DFT results

Task: estimate the r²SCAN+rVV10 result for In<sub>3</sub>K<sub>2</sub>RbI<sub>6</sub> [#12].
Answer: absolute value of the nuclear quadrupole coupling constant of potassium 0.388 MHz and highest nuclear quadrupole resonance frequency of potassium 0.194 MHz

Task: estimate the DFT (r2SCAN) result for AlFe<sub>6</sub>Ge [#123].
Answer: absolute value of the nuclear quadrupole coupling constant of germanium 2.98 MHz and highest nuclear quadrupole resonance frequency of germanium 0.497 MHz

Task: estimate the DFT (r2SCAN) result for In<sub>2</sub>MgGeO<sub>6</sub> [#146].
Answer: absolute value of the nuclear quadrupole coupling constant of germanium 2.75 MHz and highest nuclear quadrupole resonance frequency of germanium 0.458 MHz

Task: estimate the r²SCAN+U+rVV10 result for CrInBr<sub>3</sub> [#14].
Answer: absolute value of the nuclear quadrupole coupling constant of chromium 20.7 MHz and highest nuclear quadrupole resonance frequency of chromium 10.3 MHz

Task: estimate the DFT (r2SCAN) result for BaCuO2(O2) [P-1].
Answer: absolute value of the nuclear quadrupole coupling constant of copper 51.5 MHz and highest nuclear quadrupole resonance frequency of copper 28.5 MHz

Q: What does DFT (r2SCAN) give for AcSnRuO6 [P-31c]?
A: The absolute value of the nuclear quadrupole coupling constant of ruthenium is 9.50 MHz, the highest nuclear quadrupole resonance frequency of ruthenium is 2.80 MHz, the electric field gradient V<sub>zz</sub> at O is 5.62 ×10²¹ V/m², the EFG asymmetry (O) is 0.83, the absolute value of the nuclear quadrupole coupling constant of oxygen is 3.48 MHz and the highest nuclear quadrupole resonance frequency of oxygen is 0.947 MHz.

Q: What does DFT (r2SCAN) give for Ba2SrSi6 [P6/mmm]?
A: The absolute value of the nuclear quadrupole coupling constant of strontium is 11.3 MHz, the highest nuclear quadrupole resonance frequency of strontium is 1.88 MHz, the electric field gradient V<sub>zz</sub> at Si is -3.16 ×10²¹ V/m² and the EFG asymmetry (Si) is 0.17.

Q: What does DFT (r2SCAN) give for MgPd3Ga [Cmcm]?
A: The absolute value of the nuclear quadrupole coupling constant of gallium is 4.73 MHz and the highest nuclear quadrupole resonance frequency of gallium is 2.43 MHz.

Task: estimate the r²SCAN+U+rVV10 result for Mn<sub>2</sub>KCsBr<sub>6</sub> [#15].
Answer: absolute value of the nuclear quadrupole coupling constant of potassium 1.13 MHz, highest nuclear quadrupole resonance frequency of potassium 0.588 MHz, electric field gradient V<sub>zz</sub> at Mn 3.32 ×10²¹ V/m², EFG asymmetry (Mn) 0.80, absolute value of the nuclear quadrupole coupling constant of manganese 26.5 MHz and highest nuclear quadrupole resonance frequency of manganese 7.24 MHz

Task: estimate the r²SCAN+rVV10 result for C<sub>8</sub>H<sub>20</sub>ClLiO<sub>8</sub> [#15].
Answer: absolute value of the nuclear quadrupole coupling constant of chlorine 1.02 MHz and highest nuclear quadrupole resonance frequency of chlorine 0.532 MHz

Task: estimate the r²SCAN+rVV10 result for GaCe<sub>3</sub>Br<sub>3</sub> [#221].
Answer: absolute value of the nuclear quadrupole coupling constant of bromine 48.8 MHz and highest nuclear quadrupole resonance frequency of bromine 24.5 MHz

Task: estimate the DFT (r2SCAN) result for Sn<sub>2</sub>CuHf [#129].
Answer: absolute value of the nuclear quadrupole coupling constant of copper 0.628 MHz and highest nuclear quadrupole resonance frequency of copper 0.314 MHz

Task: estimate the DFT (r2SCAN) result for Sr2CaF7 [C2/m].
Answer: absolute value of the nuclear quadrupole coupling constant of calcium 1.65 MHz and highest nuclear quadrupole resonance frequency of calcium 0.353 MHz

Q: What does r²SCAN+U give for MnNa<sub>2</sub>GeF<sub>6</sub> [#146]?
A: The absolute value of the nuclear quadrupole coupling constant of germanium is 6.63 MHz and the highest nuclear quadrupole resonance frequency of germanium is 1.10 MHz.

Task: estimate the r²SCAN+rVV10 result for LiCsBr<sub>2</sub> [#129].
Answer: absolute value of the nuclear quadrupole coupling constant of lithium 0.012 MHz and highest nuclear quadrupole resonance frequency of lithium 0.006 MHz

Q: What does r²SCAN+rVV10 give for RbEuBi [P4/nmm]?
A: The absolute value of the nuclear quadrupole coupling constant of europium is 89.5 MHz, the highest nuclear quadrupole resonance frequency of europium is 26.9 MHz, the electric field gradient V<sub>zz</sub> at Bi is 12.1 ×10²¹ V/m², the EFG asymmetry (Bi) is 0.00, the absolute value of the nuclear quadrupole coupling constant of bismuth is 123 MHz and the highest nuclear quadrupole resonance frequency of bismuth is 20.5 MHz.